Simulation summary

Formula  Space group  System  Functional  Remark  Result
NiV11O18  P1  -  r²SCAN  the magnetic order is undecided  net magnetic moment 0.6 μB/atom
tetragonal Cd1 Sn1 Te4 Zn2  I-4  -  vdW-DF-cx  without LO-TO splitting  highest zone-center phonon frequency 186 cm-1
hexagonal Ge2 Mn2 Sc1 Ti1  P-62m  -  r²SCAN  -  volume 16 Å³/atom
Pt/GaN junction, Pt(001) on GaN(0001), with P_N at the interface  -  1.42×10¹⁴ per cm²  HSE06  a lone dopant may differ; an idealized interface; the same calculation in r2SCAN failed its lab check on Si and Ge  segregation energy (from the interior of GaN) -2.56 eV